According to DFT-r2SCAN, the (210) surface of ThP2O7 (Pa-3) (ending in half a plane of ThO over O) has a surface relaxation Δz of the outer Th atoms (relative to the slab center, outward positive) of -0.54 angstrom and a surface relaxation Δz of the outer O atoms (relative to the slab center, outward positive) of -0.20 angstrom.
At the DFT-r2SCAN level, SmRh2Ge2 (I4/mmm) (remark: metallic, and in good metals electrons carry most of the heat) shows a Pugh's ratio B/G of 1.92, a longitudinal speed of sound of 5.04 km s⁻¹, a transverse elastic wave velocity vt of 2.80 km s⁻¹, a mean acoustic wave velocity of 3.12 km s⁻¹, a TD of 356 K and a κph,min of 0.87 W/m·K.
At the DFT-r2SCAN level, Sc5IrAu4 (P4/mmm) shows a Sc 3d contribution to N(EF) in states per eV per Sc atom of 0.67, an Ir 5d contribution to N(EF) in states per eV per Ir atom of 0.63 and an Au 5d contribution to N(EF) in states per eV per Au atom of 0.095.
According to DFT-HSE06, Pd6HfGe4 (P-6m2) has a density of states within about 0.4 eV of the Fermi energy of 0.246 states/eV per atom.